r2SCAN+rVV10 shifted to the HSE06 gap run on C₁₀H₈O₄ in P1̄ finished: 589 nm index of refraction with vibration direction approximately normal to (100) = 1.51, n (λ = 589 nm, E at 27° to b) = 1.96, 589 nm refractive index for polarization 42° off the c-axis = 2.31